Li2YNpF8 in I-4 / r2SCAN+U / electron occupation of the 2p subshell per fluorine atom 5.6 / VBM-referenced center of mass of the occupied F 2p partial DOS -5.89 eV
C49 ZrSi2(021)/tetragonal AlGaAs2(112) [zincblende (110)] interface / r2SCAN+rVV10 (remark: this method failed a lab check: work of separation) / ideal work of separation (W_sep) 1.20 J/m^2